DFT results

compound; system; method; remark; result
a-Y–O (40 at.% Y and 60 at.% O); S-on-O substitution (S_O), site-averaged; hybrid DFT (HSE06); "this method failed its lab check; a learned potential made the glass"; effective correlation energy U (charge +1) -1.46 eV
amorphous Si2N2O; W on Si's site, mean over sites; hybrid DFT (HSE06); "this method failed its lab check in oxides; a learned potential made the glass"; "effective correlation energy U (charge +1) 1.37 eV; effective correlation energy U (charge 0) 1.36 eV"
a-Ta–O (28.6 at.% Ta and 71.4 at.% O); S-on-O substitution (S_O), site-averaged; hybrid DFT (HSE06); "this method failed its lab check; a learned potential made the glass"; "effective correlation energy U (charge +1) -0.87 eV; effective correlation energy U (charge 0) 2.57 eV"